First-principles data

Compound; Space group; System; Functional; Result
P2_1/c Bi2O3 (010) with a Cmc2_1 Si2N2O (110) overlayer; -; -; r2SCAN+rVV10 with HSE06 band edges; "valence band lineup (Si2N2O measured from Bi2O3) -0.998 eV; conduction band lineup (Si2N2O measured from Bi2O3) 2.59 eV"
trigonal Sr2CaO3; P-3m1; missing Sr atom (V_Sr), in the growth environment that most promotes this defect; r2SCAN with HSE06 band edges; "formation energy in the +1 charge state with the Fermi level at the valence band maximum 3.42 eV; formation energy in the -1 charge state with the Fermi level at the valence band maximum 3.96 eV; formation energy in the -2 charge state with the Fermi level at the valence band maximum 5.27 eV"
monoclinic Tl2PaBr4Cl2; C2/m; -; r2SCAN+rVV10; CBM effective mass 6.50 mₑ
tetragonal Ba2Mg4Au2ZnCd; P4mm; 1/1 SL; GGA-PBEsol; enthalpy of formation -0.4 eV atom⁻¹